Computed values

[PBE+U] Na6TiVO7 [Pc]: cell volume (30 atoms) = 457.2 Å³
[r2SCAN] zincblende InAs: volume of the conventional unit cell = 228.0 Å³, number of atoms in the cell = 8, volume per atom = 28.50 Å³
[PET-OMat-S (machine-learned potential)] MgCu2SnTe3Se [Cm]: volume of the unit cell (Z = 2) = 465.0 Å³
[r2SCAN] La2Ir3PtAl4 intermetallic [P-4m2, no. 115]: unit cell volume = 189.6 Å³, number of atoms in the cell = 10
[r2SCAN] Cs3NiO3 [Amm2]: conventional cell volume = 348.0 Å³, number of formula units Z = 2
[r2SCAN] SrCuAuSn2 intermetallic [P1, no. 1]: cell volume (5 atoms) = 120.0 Å³
[r2SCAN] Sr8Cr7MoO32 (strontium chromium molybdenum oxide) [P1, no. 1]: conventional cell volume (48 atoms) = 695.0 Å³
[r2SCAN] Gd5Sc3O12 [P-1]: cell volume V = 262.2 Å³, number of formula units Z = 1, volume per atom = 13.11 Å³
[r²SCAN+rVV10] Al2 K1 O6 Sb1 [C2/m, no. 12]: unit cell volume (Z = 14) = 1786 Å³
[SevenNet-0 (machine-learned potential)] Hf3ZrN4 (hafnium zirconium nitride) [P-6m2, no. 187]: conventional cell volume = 94.74 Å³, number of formula units Z = 1
[RPBE] CGeSi4 [P3m1]: unit-cell volume (Z = 1) = 107.8 Å³, volume per atom = 17.97 Å³
[PBEsol] VPdGa intermetallic [P-62m, no. 189]: volume of the conventional unit cell (9 atoms) = 125.6 Å³, volume per atom = 13.96 Å³
[r2SCAN] theta-Al2O3: cell volume V = 187.0 Å³, number of atoms in the cell = 20
[PBEsol] Li2AlGaSe4 [Pc]: cell volume (16 atoms) = 371.1 Å³
[r²SCAN+rVV10] Cs2ZnBr4 [Pnma]: unit-cell volume = 1029 Å³, number of formula units Z = 4, volume per atom = 36.75 Å³
[r2SCAN] ThFe2Co3 intermetallic [Cmmm, no. 65]: cell volume V = 177.1 Å³, number of atoms in the cell = 12